When KTiO$_3$ [C2/m, #12] is calculated with DFT (PBEsol), the unit cell volume is 243.4 Å³, the number of atoms in the cell is 20 and the volume per atom is 12.17 Å³.
When AlB2-type ZrB$_2$ is calculated with SOGGA, the unit cell volume (3 atoms) is 30.10 Å³.
When Mg$_3$GaN$_3$ [P4/mmm, #123] is calculated with HISS, the unit cell volume (Z = 1) is 83.55 Å³.
We ran DFT (PBEsol) on MgCd$_2$Sn$_2$Se$_5$ [R$\bar{3}$m, #166] and found that its unit cell volume (hexagonal axes, Z = 3) is 706.3 Å³.
We ran DFT (PBEsol) on In$_4$Al$_2$B$_2$Sb$_3$As$_5$ [P1, #1] and found that its unit cell volume is 407.3 Å³ and its number of atoms in the cell is 16.
We ran DFT (r2SCAN) on CaCdPb [P$\bar{6}$2m, #189] and found that its unit cell volume is 249.8 Å³ and its number of formula units Z is 3.
When In$_2$Al$_2$SeTe$_3$ [P3m1, #156] is calculated with rVV10, the unit cell volume (8 atoms) is 262.3 Å³ and the volume per atom is 32.78 Å³.
We ran HSEsol on Ni$_4$Au [C2/m, #12] and found that its unit cell volume is 124.4 Å³, its number of atoms in the cell is 10 and its volume per atom is 12.44 Å³.
We ran HSEsol on Ga$_2$Al$_2$PSb$_3$ [Pmm2, #25] and found that its unit cell volume (8 atoms) is 208.8 Å³.
We ran EAM (force field) on Fe$_3$CoPt$_4$ [C2/m, #12] and found that its unit cell volume is 205.5 Å³ and its number of atoms in the cell is 16.
We ran r2SCANh on Ga$_2$SnTe [I$\bar{4}$2d, #122] and found that its unit cell volume (16 atoms) is 475.0 Å³.
When InScO$_3$ [P3m1, #156] is calculated with MACE-MPA-0+D3(BJ) (machine-learned potential), the unit cell volume (5 atoms) is 67.72 Å³.
When MoAl$_{31}$Bi$_{16}$Sb$_{16}$ [P1, #1] is calculated with HSEsol, the unit cell volume is 1919 Å³, the number of formula units Z is 1 and the volume per atom is 29.99 Å³.
When MnFeHfN3 [C2/m] is calculated with DFT (r2SCAN), the unit cell volume (Z = 4) is 259.0 Å³ and the volume per atom is 10.79 Å³.
We ran r2SCAN+rVV10 on HoPaSe$_4$ [C2/m, #12] and found that its unit cell volume (12 atoms) is 358.1 Å³ and its volume per atom is 29.84 Å³.
We ran DFT (LDA) on half-Heusler HfPdSn and found that its unit cell volume is 241.7 Å³ and its number of formula units Z is 4.
We ran PET-MAD-S 1.6 (machine-learned potential) on ScAlN$_2$ [P4/mmm, #123] and found that its unit cell volume is 39.81 Å³ and its number of formula units Z is 1.
When Pt$_{12}$ZnSb$_3$ [P4/mmm, #123] is calculated with DFT (r2SCAN), the unit cell volume is 259.0 Å³, the number of atoms in the cell is 16 and the volume per atom is 16.19 Å³.
We ran MACE-MPA-0 (machine-learned potential) on SrMg$_2$Li$_6$ [Immm, #71] and found that its unit cell volume is 460.0 Å³ and its number of formula units Z is 2.
We ran DFT (LDA) on Na$_2$SiO$_3$ [Cmc2$_1$, #36] and found that its unit cell volume (24 atoms) is 295.3 Å³.
We ran PET-OMat-S+D3(BJ) (machine-learned potential) on ordered In$_{0.5}$Ga$_{0.5}$Se [Pm, #6] and found that its unit cell volume is 432.7 Å³ and its number of atoms in the cell is 16.
When HfTiO4 [P2/c] is calculated with r2SCAN+U, the unit cell volume (12 atoms) is 126.1 Å³.
When CsLuO$_2$ [P6$_3$/mmc, #194] is calculated with DFT (r2SCAN), the unit cell volume (8 atoms) is 141.8 Å³.
When BaCaGe [Pnma, #62] is calculated with DFT (r2SCAN), the unit cell volume (Z = 4) is 400.1 Å³.